Q: What does DFT-r2SCAN give for AlNiZr (P-62m)?
A: The Zr 4d electron count per atom (filled states) is 3.1, the occupied Zr 4d band centre relative to EF is -2.36 eV, the Ni 3d electron count per atom (filled states) is 8.8, the occupied Ni 3d band centre relative to EF is -2.41 eV, the Al 3p electron count per atom (filled states) is 2.5 and the occupied Al 3p band centre relative to EF is -2.95 eV.

Q: What does r2SCAN+rVV10 give for Yb3LaS6 (P21/m)?
A: The S 3p electron count per atom (filled states) is 4.6 and the occupied S 3p band centre relative to EF is -2.01 eV.

Q: What does r2SCAN+rVV10 give for C6H24N4O8 (P-1)?
A: The C 2p electron count per atom (filled states) is 2.5, the VBM-referenced center of mass of the occupied C 2p partial DOS is -5.76 eV, the H 1s electron count per atom (filled states) is 0.5, the VBM-referenced center of mass of the occupied H 1s partial DOS is -6.25 eV, the O 2p electron count per atom (filled states) is 4.8 and the VBM-referenced center of mass of the occupied O 2p partial DOS is -4.23 eV.

Q: What does r2SCAN+rVV10 give for C4H12ORe (C2/c)?
A: The O 2p electron count per atom (filled states) is 4.6 and the VBM-referenced center of mass of the occupied O 2p partial DOS is -3.78 eV.

Q: What does DFT-r2SCAN give for zincblende SnGe?
A: The Ge 4p electron count per atom (filled states) is 2.8 and the occupied Ge 4p band centre relative to EF is -3.22 eV.

Task: estimate the DFT-r2SCAN result for ZnPt2ScBa (I-4m2).
Answer: Ba 5p electron count per atom (filled states) 6.0, occupied Ba 5p band centre relative to EF -13.58 eV, Sc 3d electron count per atom (filled states) 1.9, occupied Sc 3d band centre relative to EF -2.72 eV, Pt 5d electron count per atom (filled states) 9.2 and occupied Pt 5d band centre relative to EF -3.46 eV

Task: estimate the DFT-r2SCAN result for Ga2PdNi (P21).
Answer: Ni 3d electron count per atom (filled states) 8.9, occupied Ni 3d band centre relative to EF -1.75 eV, Pd 4d electron count per atom (filled states) 9.2, occupied Pd 4d band centre relative to EF -3.74 eV, Ga 4s electron count per atom (filled states) 1.1 and occupied Ga 4s band centre relative to EF -6.89 eV

Task: estimate the r2SCAN+rVV10 result for Sc2CeRb3S6 (C2/m).
Answer: S 3p electron count per atom (filled states) 4.9 and VBM-referenced center of mass of the occupied S 3p partial DOS -3.41 eV